At the DD-RSH-CAM level, cubic AlP (at the r²SCAN equilibrium geometry) shows a computed electronic band gap of 2.51 eV. In experiments on it, the band gap is 2.45 eV (300 K). At the DFT (r2SCAN) level, Ni2Ir [Cmcm] shows a shear modulus μ of 111 GPa and a tensile modulus of 287 GPa. At the r²SCAN+U and HSE06 level, BiNiB3O7 [Aem2] shows a static dielectric constant ε0 of 12.2. At the DFT (r2SCAN) level, Cu3CrTe2S2 [Cmm2] (remark: metallic, and in good metals electrons carry most of the heat) shows a B/G ratio of 1.98, a longitudinal wave velocity of 3.50 km/s, a transverse wave speed cT of 1.92 km/s, a mean sound speed of 2.14 km/s, a TD of 226 K and a κL,min of 0.51 W/mK. At the r²SCAN+U level, K2LiVF6 [Fm-3m] shows a fully spin-polarised energy range at the top of the valence band of 3.34 eV and a CBM offset between the two spin channels of 1.24 eV. According to hybrid DFT (HSE06), FrYSe4 [P4/nbm] has a computed electronic band gap of 1.26 eV. At the r²SCAN+rVV10 level, CsPaH2Br8 [P-1] shows a mean Bader charge on cesium atoms of 0.87 e, a mean Bader charge on protactinium atoms of 2.43 e, a mean Bader charge on hydrogen atoms of 0.18 e and a mean Bader charge on bromine atoms of -0.46 e. According to DFT (r2SCAN), La4Si2O7S3 [I41/amd] has an electron DOS mass mde of 6.3 m₀, a NC (300 K) of 4e+20 cm^-3, an energy offset of the second conduction band from the first of 0.00 eV, a mh* of 26 m₀, an effective hole mass for density of states calculations of 12 m₀ and a hole effective density of states (Nv) at 300 K of 1.1e+21 cm^-3.